When Fm-3m TiC(100) on R3c Ag3AsS3(11-20) is calculated with r2SCAN+rVV10 with HSE06 band edges (remark: this method failed a lab check: a barrier's change between two metals on one substrate), the electron barrier height is 1.56 eV and the hole barrier height is 0.219 eV.
We ran r2SCAN with HSE06 band edges on a Fe<sub>3</sub>Si contact on InAlAs<sub>2</sub>(001) (remark: this method failed a lab check: a barrier's change between two contacts on one III–V crystal; this method failed a lab check: a barrier's change between two nitrides or other such compounds on Si or Ge) and found that its electron barrier height is 0.448 eV and its hole barrier height is 0.912 eV.
When a monolayer WSe<sub>2</sub> channel with an a-Ga<sub>0.8</sub>Hf<sub>0.2</sub>O<sub>1.6</sub> dielectric is calculated with r2SCAN with hybrid band edges (remark: a learned potential made the glass; this method failed its lab check), the CBO (barrier for electrons) is -0.047 eV and the VBO (barrier for holes) is 3.36 eV.
We ran r2SCAN+rVV10 with HSE06 band edges on hexagonal Ru(10-11) deposited on orthorhombic ZnSiN<sub>2</sub>(010) (remark: this method failed a lab check: a barrier's change between two metals on one substrate) and found that its electron barrier height is 2.50 eV and its hole barrier height is 2.38 eV.